| formula | symmetry | method | result |
|---|---|---|---|
| Au2InSnSb2 | #160 | rev-vdW-DF2 | unit-cell volume (hexagonal axes, Z = 3) 477.6 Å³ |
| Hf5Ge3B | #193 | r2SCAN | volume of the conventional unit cell (Z = 2) 310.3 Å³; volume per atom 17.24 Å³ |
| K2Ti6O13 | #12 | HSE06 | unit cell volume (84 atoms) 1269 Å³ |
| CdZnTe2 | P3m1 | PBE | unit-cell volume 262.7 Å³; number of formula units Z 2; volume per atom 32.84 Å³ |
| Tl3SbS3 | #160 | r2SCANh | conventional cell volume (hexagonal axes, Z = 3) 614.5 Å³ |
| TiMoN2 | #187 | PBE | volume of the conventional unit cell (4 atoms) 39.77 Å³ |
| Tb5Pt2Bi | I4/mcm | PBE | conventional cell volume (32 atoms) 854.7 Å³; volume per atom 26.71 Å³ |
| MgCoGa5 | P4/mmm | r2SCAN | cell volume V 111.6 Å³; number of formula units Z 1 |
| WB2 | #166 | r2SCAN | unit cell volume (hexagonal axes, 18 atoms) 164.3 Å³ |
| Hf2Ti2NbC3N2 | Imm2 | SevenNet-0 (machine-learned potential) | cell volume V (20 atoms) 223.7 Å³ |
| In5SnSb2AsTe | #1 | r2SCAN | unit cell volume (10 atoms) 343.2 Å³ |
| TiPd3 | Pmmn | PBEsol | cell volume V (Z = 2) 116.4 Å³ |
| Ta2MoCd | Fm-3m | PET-MAD-S 1.6 (machine-learned potential) | cell volume V 281.9 Å³; number of formula units Z 4; volume per atom 17.62 Å³ |
| AgAuGa2Se4 | #82 | HSE06 | unit cell volume (16 atoms) 397.0 Å³; volume per atom 24.81 Å³ |
| BaCa4Mg | #123 | r2SCAN | cell volume 257.1 Å³; number of formula units Z 1; volume per atom 42.85 Å³ |
| NaBa4Al3N6 | #229 | r2SCAN | conventional cell volume 596.1 Å³; number of formula units Z 2 |
| NaLi5BeTe4 | C2/c | optB86b-vdW | unit cell volume 1063 Å³; number of atoms in the cell 44 |
| ScAuTe2 | R-3m | r2SCAN | unit cell volume (hexagonal axes) 317.0 Å³; number of atoms in the cell 12 |
| AlB2-type YB2 | - | SevenNet-0 (machine-learned potential) | volume of the unit cell (3 atoms) 36.55 Å³; volume per atom 12.18 Å³ |
| Ag4Cu4BiSb3 | #215 | r2SCAN-L | unit-cell volume 243.3 Å³; number of formula units Z 1 |
| MnBrCl | #14 | r2SCAN+rVV10 | unit cell volume 295.7 Å³; number of atoms in the cell 12 |
| CsPu2F7 | Cmmm | r2SCAN | cell volume 408.0 Å³; number of formula units Z 2 |
| VRh3 | Pm-3m | vdW-DF3-opt2 | unit cell volume (4 atoms) 53.89 Å³ |
| ordered Hf0.5Ti0.5GeTe4 | #8 | rVV10 | unit cell volume 721.4 Å³; number of atoms in the cell 24 |